crystal & symmetry & theory & vib. entropy (50 K) [J/(mol K)] & vib. entropy (100 K) [J/(mol K)] & vib. entropy (200 K) [J/(mol K)] & vib. entropy (298 K) [J/(mol K)] & vib. entropy (600 K) [J/(mol K)] & vib. entropy (1000 K) [J/(mol K)] \\
\hline
Sr2PrSbO6 & P21/c & r2SCAN meta-GGA & 20 & 69 & 163 & 239 & 394 & 517 \\